Y3S4 (C2/m) / r2SCAN / cell volume V: 342.6 Å³ / number of formula units Z: 2
MnNb$_{35}$N$_{18}$ (Cm, no. 8) / r2SCAN / conventional cell volume (Z = 2): 1449 Å³
Rh$_2$IrZn$_5$ (I4/mmm, no. 139) / r2SCAN / volume of the conventional unit cell: 214.4 Å³ / number of formula units Z: 2
Mg$_4$Cu$_4$As$_3$P (I4mm, no. 107) / rMS-RPBEl / volume of the conventional unit cell: 391.3 Å³ / number of formula units Z: 2